## C$_{5}$H$_{9}$Cl$_{5}$MoNO$_{2}$ (#4)
r2SCAN+rVV10 results
elastic constant (C46): 1.3 GPa

## C$_{10}$H$_{12}$Nd$_{2}$O$_{14}$ (#2)
r2SCAN+rVV10 results
remark: 4f levels left out
energy above hull: 89 meV/atom
density: 2.90 g/cm³